1. Ta6RhPt5 intermetallic in Immm: DFT-r2SCAN reflectivity (450 nm) 55 %, reflectivity (550 nm) 60 %, reflectivity (633 nm) 60 %, reflectivity (650 nm) 60 %
2. Mg8Pt2Ga intermetallic in C2/m: DFT-r2SCAN reflectivity (450 nm) 67 %, reflectivity (550 nm) 74 %, reflectivity (633 nm) 75 %, reflectivity (650 nm) 74 %